| crystal | space group | case | lab value | functional | result |
|---|---|---|---|---|---|
| InSb2S4Cl | C2/m | O on Cl's site, in the growth that favours it most | - | r²SCAN+rVV10 with HSE06 band edges | defect formation energy at mid-gap 0.82 eV |
| WO$_{3}$ | P$\bar{4}$2$_{1}$m | substitutional Ge impurity at the W site (GeW), 1 out of 8 | - | r²SCAN | a 7.497 Å; c-axis lattice parameter 3.902 Å; mean dopant–neighbour distance over the 6 closest atoms 1.872 Å; relative change in volume per atom -1.710 % |
| Ag2Zr3OF12 | R-3m | - | - | r²SCAN | average Ag Bader charge 0.85 e; average Zr Bader charge 2.86 e; average O Bader charge -1.28 e; average F Bader charge -0.75 e |
| AuPt$_{8}$Ni$_{2}$ | C2/m | - | - | r²SCAN | per-atom electron population of the occupied Ni(3d) states 8.6; band center ε_3d − E$_{F}$ of occupied Ni states -2.33 eV; per-atom electron population of the occupied Pt(5d) states 9.0; band center ε_5d − E$_{F}$ of occupied Pt states -3.34 eV; per-atom electron population of the occupied Au(5d) states 9.6; band center ε_5d − E$_{F}$ of occupied Au states -4.53 eV |
| Ge$_{2}$S$_{3}$ | Pnma | hole transport | - | HSE06 + spin-orbit coupling | peak τ-scaled power factor σS²/τ at 300 K 7.0 ×10¹⁰ W/(m K² s); peak τ-scaled power factor σS²/τ at 600 K 17 ×10¹⁰ W/(m K² s); peak τ-scaled power factor σS²/τ at 900 K 25 ×10¹⁰ W/(m K² s) |
| Cs$_{2}$KCO$_{3}$F | C2 | - | - | diffusion Monte Carlo on cohesion (with LDA's fixed nodes, against r²SCAN) | DMC correction to the cohesive energy 0.02 eV/atom |
| Ir$_{8}$Rh$_{2}$Mn | C2/m | - | - | r²SCAN + spin-orbit coupling | μ$_{orb}$ of Mn (spins ∥ b) 0.092 μ_B |
| Pd$_{5}$B | Cm | - | - | r²SCAN | interband ε$_{2}$ at 0.5 eV 88; interband ε$_{2}$ at 0.75 eV 65; interband ε$_{2}$ at 1 eV 48; interband ε$_{2}$ at 1.25 eV 34; interband ε$_{2}$ at 1.5 eV 29; interband ε$_{2}$ at 2 eV 18 |
| RuSrO$_{3}$ | I4/mcm | under uniaxial strain of +2% in the [001] direction, other dimensions fixed | unstrained RuSrO3 (GdFeO3-type orthorhombic perovskite, Pnma): saturation moment per atom 0.32 μB (approximate) | AM05 | net spin moment 0.33 μB per atom |
| LaBa$_{3}$O$_{4}$ | I4/mmm | - | - | GGA-PBEsol | elastic tensor component C$_{33}$ 147.0 GPa; elastic tensor component C$_{44}$ 37.31 GPa; polycrystalline Poisson's ratio ν (Hill average) 0.301; longitudinal sound velocity v$_{l}$ (polycrystalline) 4.665 km/s; transverse elastic wave velocity in the polycrystal 2.489 km/s; Debye characteristic temperature from elastic data 307.9 K |
| Zn$_{5}$Pd$_{2}$Mg | Pbam | - | - | r²SCAN | interband ε$_{2}$ at 0.5 eV 74; interband ε$_{2}$ at 0.75 eV 34; interband ε$_{2}$ at 1 eV 14; interband ε$_{2}$ at 1.25 eV 6.3; interband ε$_{2}$ at 1.5 eV 4.8; interband ε$_{2}$ at 2 eV 9.3 |
| Ni$_{3}$Co (11$\bar{2}$0) surface | P$\bar{6}$m2 | 3.7 Å thick | - | GGA-PBEsol | surface energy σ 2.79 J m-2 |